Crystal & Space group & Theory & Result \\
\hline
tetragonal KSrNpO4 & I4mm, No. 107 & r²SCAN+U & 2p orbital population per O atom (occupied states) 4.8; occupied O 2p band centre relative to the VBM -3.07 eV \\
trigonal La3MgGa2 & P-3m1, No. 164 & r²SCAN & 4p orbital population per Ga atom (occupied states) 2.1; barycentre of the filled part of the Ga 4p band referenced to the Fermi energy -1.30 eV \\